Crystal & Space group & Method & Remark & Result \\
\hline
film of Er5Si3 on Si(001), with interfacial Mo & - & r2SCAN with HSE06 band edges & this method failed its lab check; 4f levels left out & barrier height ΦBn 0.24 eV; barrier height ΦBp 0.88 eV \\
LaCuGaAl2 & #44 & DFT (r2SCAN) & - & elastic stiffness constant C11 149 GPa; elastic stiffness constant C12 34.8 GPa; elastic stiffness constant C13 66.9 GPa; elastic stiffness constant C22 158 GPa; elastic stiffness constant C23 63.6 GPa; elastic stiffness constant C33 132 GPa \\
Cu2ScGaO4 & P-3m1 & hybrid DFT (HSE06) & - & atomic volume 11.9 A^3/atom \\
Cs2Rh2NpS6 & C2/m & r2SCAN+rVV10 & - & atomic volume 25.1 A^3/atom \\